GW (G0W0 from r2SCAN) run on La3Cu3Sb4 (space group I-43d) finished: quasiparticle weight at valence top = 0.76, quasiparticle weight at conduction bottom = 0.76
r2SCAN run on V5Al2 (space group C2/m) finished: bulk modulus = 133 GPa